InS in No. 187 was studied in LDA, where its conventional cell volume equals 199.8 Å³, its number of formula units Z equals 4 and its volume per atom equals 24.97 Å³.
BaCu2GeS4 in No. 23 was studied in r2SCAN+rVV10, where its conventional cell volume (16 atoms) equals 358.1 Å³.
Within HISS, La2Al2Se in No. 12 is found to have a conventional cell volume (Z = 2) of 267.0 Å³.
LiDySe2 in No. 166 was studied in r2SCAN+rVV10, where its conventional cell volume (hexagonal axes, Z = 3) equals 273.1 Å³.
Nb2PtNiCu2Al2 in No. 115 was studied in r²SCAN, where its conventional cell volume equals 114.2 Å³ and its number of formula units Z equals 1.
Within r2SCAN+rVV10, Cs2Pd2USe4 in C2/m is found to have a conventional cell volume of 504.5 Å³, a number of atoms in the cell of 18 and a volume per atom of 28.03 Å³.
Within r²SCAN, BaV2O5 in No. 12 is found to have a conventional cell volume (48 atoms) of 581.3 Å³.
Zr2O2TeS in No. 4 was studied in PBE, where its conventional cell volume equals 208.2 Å³ and its number of atoms in the cell equals 12.